[r2SCAN] Rb2HgF8 (C2/m): magnitude of the Hg spin magnetic moment with spin-orbit coupling = 0.57 μB
[r2SCAN] HoFeC2 (Amm2) (remark: With all its spins parallel, the crystal lies 12 meV per spin above this order in r2SCAN, which is far less than in the model. So its spins don't follow the model, and none of these values can be relied on): Néel temperature excluding 4f moments = 279 K, MFA critical temperature neglecting the 4f magnetic moments = 345 K, spin-wave bandwidth = 145 meV, maximum spin-wave velocity = 45 km/s
[r2SCAN+rVV10] Ba6PTe2Br3 (C2/m): plasma frequency = 2.92 eV, v_F,rms = 5.90 ×10⁵ m/s, figure of merit ρ_0λ = 35.0 ×10⁻¹⁶ Ω m², ω_p,min = 2.73 eV, Drude plasma energy (maximum over directions) = 3.04 eV, ρ_0λ along the best axis = 32.9 ×10⁻¹⁶ Ω m²
[PBEsol] SrCaZn2Cl8 (I-4): median optical transition energy = 8.835 eV
[HSE06] Tl₃In₂Cl₂Br₃ (Cm), +2.4% biaxial strain in the (001) plane (remark: without LO-TO splitting): maximum zone-center phonon frequency (no LO-TO splitting) = 109 cm-1
[r2SCAN+rVV10] KAuPSeS2 (C2/m): EFG tensor eigenvalue V_zz for Se = 50.6 ×10²¹ V/m², electric field gradient asymmetry η at the selenium nucleus = 0.10, EFG tensor eigenvalue V_zz for S = 16.9 ×10²¹ V/m², electric field gradient asymmetry η at the sulfur nucleus = 0.95, S NQCC (absolute value) = 28.4 MHz, highest S NQR frequency = 16.2 MHz
[r2SCAN shifted to the HSE06 gap + SOC] Ti₂Ni₂GaBi intermetallic (I4̄2d): ordinary refractive index at 589 nm = 4.76, refractive index at 589 nm for light polarized along c = 4.31
[r2SCAN+rVV10] magnesium tin antimonide MgSnSb (Cm): 5s orbital population per Sn atom (occupied states) = 1.4, centroid of the occupied Sn 5s PDOS (E_F = 0) = -7.80 eV, 5p orbital population per Sn atom (occupied states) = 2.5, 5s orbital population per Sb atom (occupied states) = 1.7, centroid of the occupied Sb 5s PDOS (E_F = 0) = -9.27 eV, 5p orbital population per Sb atom (occupied states) = 4.4
[r2SCAN] Nd₂O₂(O₂) (C2/m), at 600 K: phonon frequency below which 50% of the heat is carried for a grain size of 100 nm = 93 cm-1, phonon frequency below which 90% of the heat is carried for a grain size of 100 nm = 199 cm-1
[G0W0@HSE06] barium chromium oxide Ba₃Cr₂O₈ (C2): minimum spin-conserving direct band gap (HSE06+G0W0) = 2.79 eV, energy separation between spin-up and spin-down conduction band minima from one-shot GW on HSE06 = 0.59 eV, bandgap from single-shot GW on top of HSE06 = 2.79 eV, VBM spin splitting (G0W0, HSE06 starting point) = 2.32 eV
[r2SCAN] nickel palladium silicide NiPdSi₂ (Pmc2₁): Pd NQCC (absolute value) = 46.0 MHz, highest Pd NQR frequency = 13.1 MHz
[r2SCAN+U+rVV10] CoWO₃(CO₃) (P2₁/c): net magnetic moment μ = 0.00 μB per atom
[r2SCAN] Ti6Al7 (R-3m): ΔE_f = -0.41 eV atom⁻¹
[r2SCAN + SOC] CsRbAgBi intermetallic (Ama2): valence-band spin splitting = 45 meV, conduction-band spin splitting = 5 meV, spin-splitting parameter α of the conduction band = 0.35 eV Å
[r2SCAN+rVV10] calcium yttrium indium telluride CaYIn₂Te₄ (P2/m): L* = 66, a* = -2, color parameter b* = 0.00, CIELAB chroma C* = 2
[r2SCAN] Sr₂MgAlB₃O₉ (P6₃/m): mean atomic volume = 10.2 Å³ per atom